crystal & symmetry & case & theory & result \\
\hline
B$_2$Co$_5$Ta$_3$ & P4/mbm & double counting: fixed, kelvin: 600 & PBEsol+DMFT at 600 K with a fixed double counting & minimum of the magnetic-ion character at the VBM and at the CBM (DMFT, 0 if gapless or if the gap is set by a wide band) 0.0 % \\
NiO$_3$V & P$\bar{1}$ & u: 9.0, double counting: following, kelvin: 600 & PBEsol+DMFT at 600 K with U = 9 eV & minimum of the magnetic-ion character at the VBM and at the CBM (DMFT, 0 if gapless or if the gap is set by a wide band) 81 % \\
VFeNi2 & P4/mmm & double counting: fixed, kelvin: 600 & PBEsol+DMFT at 600 K with a fixed double counting & minimum of the magnetic-ion character at the VBM and at the CBM (DMFT, 0 if gapless or if the gap is set by a wide band) 0.0 % \\
FeLuO$_3$ orthoferrite & - & double counting: following, kelvin: 600 & PBEsol+DMFT at 600 K & minimum of the magnetic-ion character at the VBM and at the CBM (DMFT, 0 if gapless or if the gap is set by a wide band) 40 % \\
Fe$_2$GaPd$_4$Sb & R$\bar{3}$m & double counting: fixed, kelvin: 600 & PBEsol+DMFT at 600 K with a fixed double counting & minimum of the magnetic-ion character at the VBM and at the CBM (DMFT, 0 if gapless or if the gap is set by a wide band) 0.0 % \\
Fe$_4$N$_5$Zr & I$\bar{4}$ & double counting: following, kelvin: 600 & PBEsol+DMFT at 600 K & minimum of the magnetic-ion character at the VBM and at the CBM (DMFT, 0 if gapless or if the gap is set by a wide band) 0.0 % \\
O$_6$RhV$_2$ & P4$_2$/mnm & double counting: following, kelvin: 600 & PBEsol+DMFT at 600 K & minimum of the magnetic-ion character at the VBM and at the CBM (DMFT, 0 if gapless or if the gap is set by a wide band) 0.0 % \\
tetragonal MgMn$_2$O$_4$ & - & double counting: following, kelvin: 600 & PBEsol+DMFT at 600 K & minimum of the magnetic-ion character at the VBM and at the CBM (DMFT, 0 if gapless or if the gap is set by a wide band) 62 % \\
MnO$_3$Ti-I & - & double counting: following, kelvin: 600 & PBEsol+DMFT at 600 K & minimum of the magnetic-ion character at the VBM and at the CBM (DMFT, 0 if gapless or if the gap is set by a wide band) 2 %; mean persistent Mn moment (DMFT) 4.8 μB \\
cattierite (CoS$_2$) & - & double counting: fixed, kelvin: 300 & PBEsol+DMFT at 300 K with a fixed double counting & minimum of the magnetic-ion character at the VBM and at the CBM (DMFT, 0 if gapless or if the gap is set by a wide band) 0.0 % \\
LiNiPd$_2$ & I4/mmm & double counting: fixed, kelvin: 600 & PBEsol+DMFT at 600 K with a fixed double counting & minimum of the magnetic-ion character at the VBM and at the CBM (DMFT, 0 if gapless or if the gap is set by a wide band) 0.0 % \\
Ni3Ga & Pm-3m & double counting: fixed, kelvin: 600 & PBEsol+DMFT at 600 K with a fixed double counting & minimum of the magnetic-ion character at the VBM and at the CBM (DMFT, 0 if gapless or if the gap is set by a wide band) 0.0 % \\
FMnPSr & P4/nmm & double counting: following, kelvin: 600 & PBEsol+DMFT at 600 K & minimum of the magnetic-ion character at the VBM and at the CBM (DMFT, 0 if gapless or if the gap is set by a wide band) 34 % \\
CdI2-type I$_2$V & - & double counting: following, kelvin: 600 & PBEsol+DMFT at 600 K & minimum of the magnetic-ion character at the VBM and at the CBM (DMFT, 0 if gapless or if the gap is set by a wide band) 82 % \\
Be$_3$Fe & Pm$\bar{3}$m & j: 0.41, double counting: fixed, kelvin: 600 & PBEsol+DMFT at 600 K with J = 0.41 eV and a fixed double counting & minimum of the magnetic-ion character at the VBM and at the CBM (DMFT, 0 if gapless or if the gap is set by a wide band) 0.0 % \\
Co$_4$KO$_8$ & I4/m & u: 7.4, double counting: following, kelvin: 600 & PBEsol+DMFT at 600 K with U = 7.4 eV & minimum of the magnetic-ion character at the VBM and at the CBM (DMFT, 0 if gapless or if the gap is set by a wide band) 0.0 % \\
CoNi5Pt & Cm & double counting: fixed, kelvin: 600 & PBEsol+DMFT at 600 K with a fixed double counting & minimum of the magnetic-ion character at the VBM and at the CBM (DMFT, 0 if gapless or if the gap is set by a wide band) 0.0 % \\
MnNi$_4$Th & Cmmm & double counting: fixed, kelvin: 600 & PBEsol+DMFT at 600 K with a fixed double counting & minimum of the magnetic-ion character at the VBM and at the CBM (DMFT, 0 if gapless or if the gap is set by a wide band) 0.0 % \\
Mn$_3$Nb$_2$Si & P6$_3$/mmc & double counting: fixed, kelvin: 600 & PBEsol+DMFT at 600 K with a fixed double counting & minimum of the magnetic-ion character at the VBM and at the CBM (DMFT, 0 if gapless or if the gap is set by a wide band) 0.0 % \\
MgNi$_8$ & I4/mmm & double counting: fixed, kelvin: 600 & PBEsol+DMFT at 600 K with a fixed double counting & minimum of the magnetic-ion character at the VBM and at the CBM (DMFT, 0 if gapless or if the gap is set by a wide band) 0.0 % \\
Ga$_3$MnTi$_4$ & I4/mcm & double counting: fixed, kelvin: 600 & PBEsol+DMFT at 600 K with a fixed double counting & minimum of the magnetic-ion character at the VBM and at the CBM (DMFT, 0 if gapless or if the gap is set by a wide band) 0.0 % \\
Fe$_8$ScTi$_3$ & P3m1 & double counting: fixed, kelvin: 600 & PBEsol+DMFT at 600 K with a fixed double counting & minimum of the magnetic-ion character at the VBM and at the CBM (DMFT, 0 if gapless or if the gap is set by a wide band) 0.0 % \\
Cs$_2$OSb$_2$Ti$_2$ & C2/m & double counting: fixed, kelvin: 600 & PBEsol+DMFT at 600 K with a fixed double counting & minimum of the magnetic-ion character at the VBM and at the CBM (DMFT, 0 if gapless or if the gap is set by a wide band) 0.0 % \\
BrClCo$_2$Se$_2$ & Pmm2 & - & PBEsol+DMFT at 600 K & minimum of the magnetic-ion character at the VBM and at the CBM (DMFT, 0 if gapless or if the gap is set by a wide band) 0.0 % \\